Compound & Functional & Work of separation [J/m²] & Work of adhesion (at most twice the metal's surface energy) [J/m²] & Contact angle [degrees] & Spacing [Å] \\
\hline
RuAl(110) bonded to B-terminated NbB2(0001) & r2SCAN+rVV10 & 4.42 & 4.42 & 50 & 1.76 \\